| crystal | symmetry | functional | result |
|---|---|---|---|
| hexagonal Eu1 Ga4 Yb1 | P-6m2, no. 187 | DFT-r2SCAN | volume of the conventional unit cell 127.3 Å³; number of formula units Z 1 |
| monoclinic Cs1 F4 Sb1 | C2, no. 5 | DFT-r2SCAN | conventional cell volume 264.3 Å³; number of formula units Z 2 |
| wolframite-type MnMoO4 | P2/c, no. 13 | BLYP | volume of the unit cell (12 atoms) 140.8 Å³; volume per atom 11.73 Å³ |
| hexagonal Ca1 Fe2 Ni3 | P6/mmm, no. 191 | DFT-r2SCAN | volume of the conventional unit cell 85.14 Å³; number of formula units Z 1 |
| tetragonal Al2 As3 In1 | I-4m2, no. 119 | DFT-PBE | unit-cell volume (12 atoms) 305.2 Å³ |
| cubic C1 Th3 Tl1 | Pm-3m, no. 221 | DFT-r2SCAN | unit cell volume (5 atoms) 132.2 Å³ |
| monoclinic F7 Sr1 Ta1 | P21/m, no. 11 | DFT-r2SCAN | unit cell volume (18 atoms) 235.8 Å³; volume per atom 13.10 Å³ |
| orthorhombic Nb2 Sn1 | Cmmm, no. 65 | r2SCAN+rVV10 | unit cell volume (12 atoms) 226.3 Å³ |
| orthorhombic Ga1 O3 Yb1 | Pnma, no. 62 | DFT-PBEsol | conventional cell volume (Z = 4) 215.3 Å³ |
| hexagonal Co2 Mo1 Sb4 V1 | P-6m2, no. 187 | PW91 | volume of the unit cell (Z = 1) 150.7 Å³ |
| Li2Ag2SnTe4 | Ccce | DFT-r2SCAN | conventional cell volume 1102 Å³; number of formula units Z 4; volume per atom 30.61 Å³ |
| rhombohedral Al1 Ga1 O6 Sc2 | R3, no. 146 | SevenNet-0 (machine-learned potential) | volume of the conventional unit cell (hexagonal axes) 319.1 Å³; number of formula units Z 3; volume per atom 10.64 Å³ |
| NbIrGe | P-6m2 | optB88-vdW | cell volume V (3 atoms) 47.58 Å³ |
| Zr3CuC | Cmcm | DFT-r2SCAN | unit-cell volume (Z = 4) 343.6 Å³ |
| orthorhombic H3 K1 O6 Se2 | Pbcn, no. 60 | r2SCAN+D4 | unit cell volume (48 atoms) 615.8 Å³; volume per atom 12.83 Å³ |
| trigonal Mg4 S1 Se2 Te1 | P3m1, no. 156 | MACE-MPA-0 (machine-learned potential) | cell volume V (16 atoms) 445.9 Å³ |